Calculated properties

| Crystal | Space group | Method | ε∞ (HSE06) |
|---|---|---|---|
| SnO | Pca21 | HSE06, on the structure from r2SCAN+rVV10 | 5.99 |